Q: What does r²SCAN give for Fe3Ni12Al (space group P4/mmm)?
A: The J_s is 1.13 T and the spin polarization at the Fermi level is -47 %.

Q: What does r2SCAN+rVV10 give for the LaRh2(111)/Nb2O5(100) interface?
A: The shortest nearest-neighbor distance across the interface is 2.15 Å and the interface dipole Δ is -2.00 eV.

Task: estimate the r2SCAN+rVV10 result for amorphous Hf57Al43 oxynitride with 21% N (remark: a learned potential made the glass).
Answer: material density 7.437 g/cm³, Young's modulus 163 GPa, mean number of nearest neighbours around a cation 5.43, bond length averaged over all bonds 2.018 Å and formation energy relative to the pure elements -3.07 eV atom⁻¹

Task: estimate the r2SCAN+rVV10 result for CaAl2Si2-type BaMg2As2 (space group P-3m1).
Answer: Mg–As nearest-neighbor distance 2.70 Å and Ba–As nearest-neighbor distance 3.34 Å

Q: What does r2SCAN+rVV10 with HSE06 band edges give for Pd(111)/ML BiOBr (remark: this method failed a lab check: a barrier's change between two contacts, against spectra)?
A: The p-type barrier height is 3.299 eV.

Task: estimate the r²SCAN result for MgTl2KF5 (space group Immm).
Answer: Mg–F nearest-neighbor distance 1.94 Å, Tl–F nearest-neighbor distance 2.74 Å and K–F nearest-neighbor distance 2.90 Å

Q: What does GGA-PBEsol give for Y4MnFeZn2C2 (space group I4/mmm)?
A: The B_0 is 102 GPa.

Q: What does r2SCAN+rVV10 give for SnAgBaNaSe4 (space group I-4)?
A: The electric field gradient (EFG) V_zz at selenium nuclei is 28.9 ×10²¹ V/m² and the selenium electric field gradient (EFG) asymmetry parameter is 0.23.